Computed values

## AgInGeS4 (space group #82)
r2SCAN+rVV10 results
energy above the hull (EAH): 4 meV per atom
E_coh per atom: 3.66 eV atom⁻¹
density: 4.16 g/cm³

## MgRhPt3 (space group #63)
r2SCAN results
450 nm reflectance: 66 %
550 nm reflectance: 67 %
633 nm reflectance: 68 %
650 nm reflectance: 68 %

## Fe8Ni (space group R-3)
r2SCAN results
volume per atom: 11.6 Å³/atom

## zinc-blende indium arsenide (space group #216), beryllium substituting for indium (Be_In)
HSE06 results
acceptor ionization energy (0/-): 0.02 eV
(0/-) acceptor level below the conduction band: 0.40 eV